WTa<sub>3</sub> (No. 71), dilute Te impurity
functional: r2SCAN meta-GGA
solution energy of Te on the W site: 0.69 eV
E<sub>sol</sub>(Te_W) at the solubility limit: 1.50 eV
volume change per Te atom substituting for W: 4.9 Å3